DFT results

## In₂SbP [I4̄2d, tetragonal]
r2SCAN+rVV10 results
Pugh's ratio B/G: 2.06
longitudinal wave velocity: 4.18 km s⁻¹
S-wave velocity VS: 2.27 km s⁻¹
average sound speed v_avg: 2.53 km s⁻¹
Debye temperature θD: 244 K
minimum phonon thermal conductivity: 0.51 W/(m K)